We ran r2SCAN on Ag7YF12 (P-1, triclinic) and found that its me* at 12° from the (010) plane normal is 2.7 m_e and its electron mass 20° off the [10−1] direction is 18 m_e.
When a Ni-for-Ba substitution in tetragonal perovskite barium titanate is calculated with DD-RSH-CAM (remark: further charges may be stable; By its imaginary polar vibration the perfect crystal would distort at 0 K, and these numbers are for the undistorted form), the avg. phonon energy (e⁻ capture at q = +1) is 68 meV and the classical electron capture barrier for charge state +1 is 0.73 eV.